First-principles data

formula  space group  functional  remark  result
Mg3HfCo8  R3m  r²SCAN  -  ΔE_hull 12 meV/atom; cohesive energy per atom 4.18 eV per atom; D(EF) 0.85 per eV per atom; unenhanced Sommerfeld coefficient γ 23.9 mJ/(mol K²); calculated density 7.50 g/cm^3; formation energy E_f calculated with spin–orbit coupling (SOC) -0.074 eV per atom
TlCoPaS3  Cmcm  r²SCAN  -  CV at 50 K 55.2 J/(mol K); CV at 100 K 94.8 J/(mol K); CV at 200 K 129.6 J/(mol K); CV at 298 K 139.8 J/(mol K); CV at 600 K 147.0 J/(mol K); CV at 1000 K 148.8 J/(mol K)
Ti2O3  Pbcn  PBEsol+DMFT  doubtful: the cells may differ in a second way, such as a distortion that only some of them made, so their differences needn't come from the stated change  electronic heat capacity coefficient 5.980 mJ/(mol K²)
Sc2Pt2GeSi3  Cm  r²SCAN  -  ΔE_hull 124 meV/atom; cohesive energy per atom 5.49 eV per atom; D(EF) 0.25 per eV per atom; unenhanced Sommerfeld coefficient γ 4.72 mJ/(mol K²); calculated density 8.09 g/cm^3; formation energy E_f calculated with spin–orbit coupling (SOC) -0.822 eV per atom
amorphous Al0.76Hf0.13Zr0.11O0.861N0.506  -  r2SCAN+rVV10  a learned potential made the glass  phonon entropy at 300 K 1.74 k_B per atom; zero-point energy per atom 86.0 meV/atom
V2ReAl  P4_2/mmc  PBEsol+DMFT  -  electronic heat capacity coefficient 5.760 mJ/(mol K²)
Ba2GaSbO6  Fm-3m  GGA-PBEsol  -  lowest Γ-point phonon frequency excluding acoustic modes (imaginary reported as negative) 108.5 cm-1; average linear thermal expansion coefficient at 300 K 11.12 ppm/°C; mode-averaged Grüneisen parameter at T = 300 K 1.943; isobaric heat capacity at 300 K 210.9 J/(mol K); S at 298.15 K 231.3 J/(mol K)
YPd7Cu5  Imm2  r²SCAN  -  ΔE_hull 14 meV/atom; cohesive energy per atom 4.36 eV per atom; D(EF) 0.27 per eV per atom; unenhanced Sommerfeld coefficient γ 8.3 mJ/(mol K²); calculated density 10.1 g/cm^3
GaSiS3  P-31m  r2SCAN+rVV10, harmonic  -  r2SCAN first phonon gap ω_top/ω_bottom (no gap = 1) 1.15; r2SCAN ZPE 48.5 meV/atom; DFT (r2SCAN) vibrational entropy at T = 298 K 127.5 J/(mol K)
Zr2Ta3Ge4  P21/c  r²SCAN  -  ΔE_hull 0.0 meV/atom; cohesive energy per atom 6.32 eV per atom; D(EF) 0.33 per eV per atom; unenhanced Sommerfeld coefficient γ 7.02 mJ/(mol K²); calculated density 10.77 g/cm^3; formation energy E_f calculated with spin–orbit coupling (SOC) -0.680 eV per atom
Fr2NaYbI6  Fm-3m  r2SCAN+rVV10  -  ΔE_hull 5 meV/atom; D(EF) 0.69 per eV per atom; unenhanced Sommerfeld coefficient γ 16.3 mJ/(mol K²); calculated density 5.28 g/cm^3; formation energy E_f calculated with spin–orbit coupling (SOC) -1.575 eV per atom
ordered Ga0.75Al0.25N  Pm  r²SCAN  -  phonon contribution to the entropy (T = 50 K) 0.8 J/(mol K); phonon contribution to the entropy (T = 100 K) 5.4 J/(mol K); phonon contribution to the entropy (T = 200 K) 17.2 J/(mol K); phonon contribution to the entropy (T = 298 K) 28.8 J/(mol K); phonon contribution to the entropy (T = 600 K) 56.8 J/(mol K); phonon contribution to the entropy (T = 1000 K) 80.4 J/(mol K)